Calculated properties

GeLa$_{5}$Si$_{2}$ (I4/mcm) by r²SCAN => incompressibility 53 GPa
AsNbP$_{5}$Ta$_{2}$V$_{3}$ (Cm) by GGA-PBEsol => volume per atom 14.5 Å3/atom